DFT results

Li2SrTa2O7 (I4/mmm) by LDA -> cell volume V (24 atoms) 271.9 Å³
ordered Zn0.2Cd0.8Se (I-4) by PBEsol -> volume of the unit cell 538.8 Å³, number of atoms in the cell 20